{"formula": "zinc-blende GaP", "sg": "F-43m", "case": "vacancy of Ga next to a vacancy of P", "xc": "HSE06 hybrid DFT", "remark": "the host may rearrange around v_Ga–v_P(-4); v_Ga can rearrange into a lower defect; v_P can rearrange into a lower defect", "binding energy (positive if they attract) (v_Ga(-3) + v_P(-1) → v_Ga–v_P(-4)) [eV]": 0.50}
{"formula": "NbIr5", "sg": "Cmmm", "xc": "r2SCAN meta-GGA", "states at the Fermi level per eV per atom of its element (Nb 4d)": 0.21, "states at the Fermi level per eV per atom of its element (Ir 5d)": 0.58}
{"formula": "Zr2MoAu", "sg": "P4/mmm", "xc": "r2SCAN+SOC", "volume [Å³/atom]": 19.1}
{"formula": "NiFe2O4", "sg": "C2/m", "xc": "HSE06 hybrid DFT", "computed least direct gap [eV]": 2.52, "density [g/cm³]": 5.41, "experimental value": "NiFe2O4 (spinel, Fd-3m): density 5.38 g/cm³ (298 K)"}
{"formula": "AuAlTe2", "sg": "I-42m", "xc": "r2SCAN+rVV10", "distance to the next valence band [eV]": 0.00}
{"formula": "KPbPO4", "sg": "Pnma", "xc": "r2SCAN meta-GGA", "field gradient Vzz (K) [×10²¹ V/m²]": 1.38, "field gradient's asymmetry (K)": 0.54, "quadrupole coupling size (K) [MHz]": 2.01, "highest NQR line (K) [MHz]": 1.05, "field gradient Vzz (Pb) [×10²¹ V/m²]": -13.1, "field gradient's asymmetry (Pb)": 0.88}
{"formula": "Pd5In2Sb", "sg": "I4/mmm", "xc": "r2SCAN meta-GGA", "plasma frequency [eV]": 5.59, "rms Fermi velocity [×10⁵ m/s]": 6.86, "resistivity times mean free path [×10⁻¹⁶ Ω m²]": 11.4, "lowest plasma frequency [eV]": 4.61, "highest plasma frequency [eV]": 6.02, "resistivity times mean free path along best axis [×10⁻¹⁶ Ω m²]": 10.2}
{"formula": "BaGa2B2O7", "sg": "Cmcm", "case": "at 300 K", "xc": "r2SCAN meta-GGA", "cubic forces at classical thermal displacements percent of harmonic": 15, "four phonon percent of heat carrying phonons scattering": 17, "tunnelling percent of conductivity": 8}
{"formula": "MgPb2S3 (10-10) surface", "sg": "P-3m1", "case": "13.8 Å film", "xc": "r2SCAN meta-GGA", "surface ionization energy [eV]": 4.89}
{"formula": "Pu2I2Cl3", "sg": "C2/m", "xc": "r2SCAN+rVV10", "sizes of spin moments (with spin-orbit coupling, Pu) [μB]": 4.97, "net spin moment (with spin-orbit coupling) [μB per formula unit]": 10.72}
{"formula": "CdZn5SSe5", "sg": "Cm", "case": "neutral zinc vacancy (site 5 of 5), 36-atom cell", "xc": "r2SCAN meta-GGA", "mean outward shift of the defect site's first shell of neighbours [Å]": -0.050, "largest shift of a host atom [Å]": 0.091}
{"formula": "VHfMoC3", "sg": "P-3m1", "xc": "r2SCAN+SOC", "formation energy [eV/atom]": -0.52}